Computed values

r2SCAN + SOC run on ZnRu3La2 (R-3m) finished: La orbital moment for magnetization along the a axis = -0.001 μB
r²SCAN run on La6MgRu2 (C2/m), 99Ru Mössbauer spectrum finished: Ru Mössbauer shift δ (w.r.t. Ru metal) = -0.11 mm/s, Ru quadrupole interaction eQV_zz = 1.57 mm/s, electric field gradient Vzz at Ru = 20.2 ×10²¹ V/m², electric field gradient asymmetry η at the ruthenium nucleus = 0.05
r²SCAN run on Ti2RuZn (P4/mmm) finished: unscreened intraband plasma energy = 3.01 eV, lowest of the three principal unscreened plasma energies = 2.88 eV, lowest bulk plasmon energy = 14.79 eV, opaque-surface solar absorptance α_sol = 44 %, luminous transmittance of a 10 nm thick film = 19 %, energy width ΔE of the hyperbolic window = 0.00 eV
HSE run on non-crystalline Ta28.57O71.43, interstitial gold atom, mean across sites (remark: this method missed its lab check; a learned potential made the glass) finished: unrelaxed charge transition level from E_VBM, 0 → +1 in the 0 geometry = 2.21 eV, vertical charge transition level below the CBM, charge 0 to +1 = 2.68 eV, unrelaxed charge transition level from E_VBM, 0 → -1 in the 0 geometry = 4.45 eV, vertical charge transition level below the CBM, charge 0 to -1 = 0.43 eV, unrelaxed charge transition level from E_VBM, -1 → 0 in the -1 geometry = 1.90 eV, vertical charge transition level below the CBM, charge -1 to 0 = 2.98 eV
r²SCAN run on Ag2Ca (Fd-3m) finished: electronic density of states at the Fermi level N(EF) = 0.53 per eV per atom
r²SCAN run on RuMoNb2 (P4/mmm) finished: real relative permittivity (n² − k²) at 633 nm = -8.7, imaginary permittivity ε″ at 633 nm = 39
r2SCAN+rVV10 run on alumina(100) (C2/m) grown on magnesium silicon arsenide (100) (I-42d) finished: work of separation (WoS) = 0.630 J/m2, shortest interfacial contact distance = 1.80 Å, interface dipole Δ = -1.58 eV
r2SCAN+rVV10 run on SbSe2 (C2/m) finished: elastic constant C44 = 7.5 GPa, elastic constant C55 = 12.3 GPa, elastic constant C66 = 22.8 GPa, elastic constant C15 = 4.0 GPa, elastic constant C25 = -1.2 GPa, elastic constant C35 = -0.3 GPa
r²SCAN run on PuY3Ce2S6 (C2/m) finished: magnitude of ms(Ce) with SOC = 0.97 μB, magnitude of ms(Pu) with SOC = 4.84 μB, total spin moment (SOC included) = 7.65 μB per formula unit
r2SCAN+rVV10 run on silicon nitride (10-10) (P31c) grown on Bi2GeO5(100) (Cmc21) finished: work of separation (WoS) = 3.22 J/m2, shortest interfacial contact distance = 1.64 Å, interface dipole Δ = 1.30 eV
r2SCAN + SOC run on anti-K2NiF4-type Ba4As2O, conduction electrons (remark: The undoped crystal's own electrons and holes change the coefficient by 10 μV/K or more up to 10¹⁸ per cm³ at 900 K, and the second set's often at heavier doping and lower temperature too. Those values hang on the gap, and on giving electrons and holes the same relaxation time. r2SCAN usually makes a gap too narrow. HSE06 gives these bands a gap of 1.13 eV) finished: thermopower S with 1e+18 carriers/cm³ at 900 K = -478 uV/K, thermopower S with 1e+19 carriers/cm³ at 900 K = -309 uV/K, thermopower S with 1e+20 carriers/cm³ at 900 K = -140 uV/K
BEEF-vdW run on InBPSb (P3m1) finished: formation energy per atom = 0.16 eV/atom
r²SCAN run on TaIrO4 (I41md) finished: rms thermal displacement of Ir atoms parallel to c at 298 K = 0.052 Å, root mean square atomic displacement (Ir, ⊥ c, 298 K) = 0.048 Å, rms thermal displacement of Ta atoms parallel to c at 298 K = 0.062 Å, root mean square atomic displacement (Ta, ⊥ c, 298 K) = 0.058 Å, rms thermal displacement of O atoms parallel to c at 298 K = 0.065 Å, root mean square atomic displacement (O, ⊥ c, 298 K) = 0.075 Å
r²SCAN run on AuBaF6 (P-1) finished: magnetic moment = 0.00 μ_B/atom
GGA-PBEsol run on antiperovskite SnSr3O (Pm-3m) finished: bulk modulus B0 = 49 GPa
PET-OMat-S (machine-learned potential) run on HfScTa2Ga2 (Imma) finished: formation energy per atom = -0.35 eV/atom
AM05 run on NiTaAs (P63/mmc) finished: N(E) within ~0.2 eV of EF = 0.437 states/eV per atom
r²SCAN run on TiSr2SiO6 (P-1), spin-unpolarized finished: density ρ = 4.44 g/cc, atomization energy per atom = 6.24 eV/atom
r2SCAN + SOC run on BaGaPaO5 (C2/c) finished: valence-band spin-splitting energy = 0.00 meV, α (VB spin splitting) = 0.00 eV Å, spin splitting of the conduction band = 0.00 meV, linear spin-splitting coefficient of the conduction band = 0.00 eV Å
r2SCAN+U run on FeCaSiO5 (C2/c) (remark: elastically unstable) finished: elastic constant C11 = 214 GPa, elastic constant C12 = 97.0 GPa, elastic constant C13 = 67.7 GPa, elastic constant C22 = 249 GPa, elastic constant C23 = 70.8 GPa, elastic constant C33 = 233 GPa
r2SCAN+rVV10 run on VWSe2S2 (P-6m2), at 600 K finished: cubic anharmonic force as a percentage of the harmonic force at classical thermal displacements = 19, percentage contribution of four-phonon processes to the scattering of heat-carrying phonons = 8, tunnelling contribution as a percentage of thermal conductivity = 0.00
r²SCAN run on MgCoSn4 (I4/mcm) finished: plasma energy = 4.48 eV, √⟨v_F²⟩ = 7.47 ×10⁵ m/s, ρλ = 20.4 ×10⁻¹⁶ Ω m², minimum plasma energy ħω_p = 3.79 eV, maximum plasma energy ħω_p = 5.61 eV, ρλ along the most favorable axis = 14.2 ×10⁻¹⁶ Ω m²
r²SCAN run on InCu2Ti2 (P4/mbm) finished: partial DOS of Ti 3d states at EF per eV and Ti atom = 0.44, partial DOS of Cu 3d states at EF per eV and Cu atom = 0.046, partial DOS of In 5s states at EF per eV and In atom = 0.015, partial DOS of In 5p states at EF per eV and In atom = 0.081
DD-RSH-CAM run on Cu2HfTe3 (C2/m), interstitial Cu finished: (0/+) charge transition level above the VBM = 0.53 eV, (0/+) charge transition level below the CBM = 0.06 eV
MACE-MPA-0 (machine-learned potential) run on CuNi3 (I4/mmm) finished: lowest zone-center optical phonon frequency (negative if imaginary) = 176.0 cm⁻¹
r2SCAN+rVV10 run on ZrTlKS3 (P21/m) finished: electron DOS effective mass = 2.2 m_e, Nc at room temperature = 8.1e+19 per cm³, energy offset of the second conduction band from the first = 0.11 eV, mh = 0.67 m_e, DOS effective mass m*_DOS (holes) = 1.5 m_e, NV (300 K) = 4.7e+19 per cm³
HSE run on YbFrSe2 (R-3m) finished: theoretical bandgap energy = 1.55 eV
r²SCAN run on Zr2NbC2 (C2/m) finished: elastic constant C46 = -8.2 GPa
PBEsol+D3(BJ) run on Al3In3P2As4 (P3m1), +1.5% biaxial strain parallel to (0001) finished: hole effective mass mh* harmonically averaged over directions = 0.153 m_e
r²SCAN run on CsNH2SO3 (P21/c), (001) surface, ending in half a plane of H over HO finished: vertical relaxation of surface hydrogen (negative towards the centre of the slab) = 0.04 Å
HSE run on α-Al2O3 (R-3c), C on Al's site next to Mg on Al's site (remark: C_Al–Mg_Al(-5) has rearranged away from the named sites; the host may rearrange around C_Al–Mg_Al(-5); some electrons of C_Al–Mg_Al(-5) may be the host's own; C_Al–Mg_Al(-5) may not be converged; the host may rearrange around C_Al(-3)) finished: complex binding energy (energy released on pairing) for C_Al′′′ + Mg_Al′ + e⁻ -> (C_Al–Mg_Al)′′′′′ = -0.45 eV
r²SCAN run on CuGdO3 (R-3c) finished: phonon free energy at 50 K = 58 meV/atom, phonon free energy at 100 K = 56 meV/atom, phonon free energy at 200 K = 45 meV/atom, phonon free energy at 298 K = 25 meV/atom, phonon free energy at 600 K = -72 meV/atom, phonon free energy at 1000 K = -256 meV/atom